r2SCAN+rVV10 with HSE06 band edges predicts that a Mo-on-Se antisite defect (Mo_Se) in Cu2 Mo1 Se4 (P-42m) (in the growth that favours it most) has a ΔH_f (E_F = E_VBM + E_g/2) of 5.32 eV. r2SCAN with HSE06 band edges predicts that O-site N (N_O) in 1:2 ordered perovskite Ba3MgTa2O9 (site 3e at 0.5 0 0) has a ZPL position for electron capture by a center of charge 0 of 2.99 eV, a Franck–Condon relaxation energy on electron trapping by the 0 charge state of 1.20 eV, an average vibrational quantum for electron capture by a centre of charge 0 of 52 meV, a lower bound on the electron–phonon coupling strength (Huang–Rhys S) for electron capture at defect charge 0 of 22.9 and an emission peak energy for radiative electron capture in charge state 0 of 1.79 eV. r2SCAN+rVV10 predicts that C15H18O4 (P21) has a formation energy of -0.27 eV per atom. r2SCAN + SOC gives Al1 Mn1 Si1 (I4mm) (remark: The undoped crystal's own electrons and holes change the coefficient by 10 μV/K or more up to 10¹⁸ per cm³ at 600 K and up to 10¹⁹ at 900 K, and the second set's often at heavier doping and lower temperature too. Those values, of which some even have their sign reversed, hang on the gap, and on giving electrons and holes the same relaxation time. HSE06 gives these bands a gap of 2.00 eV) a Seebeck coefficient S_a of the undoped material at 600 K of 190 μV/K, a Seebeck coefficient S_a of the undoped material at 900 K of 84 μV/K, an intrinsic Seebeck coefficient along the c axis at 600 K of -927 μV/K and an intrinsic Seebeck coefficient along the c axis at 900 K of -624 μV/K. r2SCAN+U predicts that Cu1 Na1 O4 P1 (P21/c) has a ⟨q_Bader⟩(Na) of 0.89 e, a ⟨q_Bader⟩(Cu) of 1.32 e, a ⟨q_Bader⟩(P) of 3.87 e and a ⟨q_Bader⟩(O) of -1.52 e. r2SCAN predicts that Ti5Ir4 (P-3m1) has an atomic volume of 15.0 Å³ per atom. HSE06 gives As4 Ga8 P1 Sb3 (R3m) a calculated energy gap of 0.16 eV. r2SCAN predicts that Hf2 Mn3 Mo1 (R-3m) has a spontaneous magnetization of 0.49 T and a spin polarization of the density of states at the Fermi level of 11 %. r2SCAN+rVV10 predicts that F7 Li1 Sb2 (Pnma) has a vibrational free energy at 50 K of 48 meV per atom, a vibrational free energy at 100 K of 45 meV per atom, a vibrational free energy at 200 K of 30 meV per atom, a vibrational free energy at 298 K of 7 meV per atom, a vibrational free energy at 600 K of -105 meV per atom and a vibrational free energy at 1000 K of -311 meV per atom. r2SCAN gives beta-Li2SO4 (P21/c) a C44 of 19.1 GPa, a C55 of 17.4 GPa, a C66 of 17.3 GPa, a C15 of -2.5 GPa, a C25 of -2.8 GPa and a C35 of 0.9 GPa. HSE06 predicts that HgCrPuO6 (P21/c) has a calculated energy gap of 2.59 eV. r2SCAN gives Ga1 La1 O5 Ti1 (C2/c) a Ga 4p electron count per atom (filled states) of 0.7, a centroid of the occupied Ga 4p PDOS (E_VBM = 0) of -3.25 eV, a Ti 3d electron count per atom (filled states) of 1.9, a centroid of the occupied Ti 3d PDOS (E_VBM = 0) of -2.91 eV, an O 2p electron count per atom (filled states) of 4.9 and a centroid of the occupied O 2p PDOS (E_VBM = 0) of -2.02 eV.